First-principles data

HSE06 run on CsAgPo (P4/nmm, no. 129), (001) in-plane biaxial strain of +2% finished: lowest optical phonon at the zone centre (negative if imaginary) = 24.90 cm⁻¹
HSE06 run on 2H-vanadium disulfide finished: calculated least direct gap = 0.92 eV
r2SCAN run on MgHfAuIn (P4mm) finished: field gradient Vzz (Mg) = 0.27 ×10²¹ V/m², field gradient's asymmetry (Mg) = 0.00, quadrupole coupling size (Mg) = 1.28 MHz, highest NQR line (Mg) = 0.385 MHz, field gradient Vzz (Hf) = 12.1 ×10²¹ V/m², field gradient's asymmetry (Hf) = 0.00
r2SCAN run on LaCoN (P42/mmc, no. 131) finished: formation energy = -0.85 eV/atom
r2SCAN run on CaScNi2Ga (Imm2, no. 44) finished: quadrupole coupling size (Sc) = 13.7 MHz, highest NQR line (Sc) = 2.87 MHz, field gradient Vzz (Ni) = -4.20 ×10²¹ V/m², field gradient's asymmetry (Ni) = 0.91, quadrupole coupling size (Ni) = 16.5 MHz, highest NQR line (Ni) = 9.30 MHz
r2SCAN run on NiAuF (Cmc21, no. 36) finished: plasma frequency = 2.05 eV, rms Fermi velocity = 2.73 ×10⁵ m/s, resistivity times mean free path = 35.8 ×10⁻¹⁶ Ω m², lowest plasma frequency = 0.93 eV, highest plasma frequency = 3.00 eV, resistivity times mean free path along best axis = 18.5 ×10⁻¹⁶ Ω m²
r²SCAN+U run on Bi2CoO5 (C2/c, no. 15) finished: field gradient Vzz (Co) = -12.9 ×10²¹ V/m², field gradient's asymmetry (Co) = 0.73, quadrupole coupling size (Co) = 131 MHz, highest NQR line (Co) = 26.5 MHz
r²SCAN+U run on CsVOF3 (Pbam, no. 55), at a temperature of 300 K finished: frequency below which heat is carried in 100 nm grains (90%) = 380 cm-1